DFT results

Zr2In3 (P4/m) by DFT (PBEsol) → unit-cell volume (10 atoms) 215.1 Å³
Ag6SbAsO8 (P23) by MACE-MPA-0 (machine-learned potential) → unit-cell volume 250.9 Å³, number of atoms in the cell 16, volume per atom 15.68 Å³
InGaCuO4 (R3m) by DFT (PBE) → unit-cell volume (hexagonal axes) 253.4 Å³, number of atoms in the cell 21
ordered scheelite-type Bi3FeMo2O12 by HSEsol → unit-cell volume (72 atoms) 966.2 Å³, volume per atom 13.42 Å³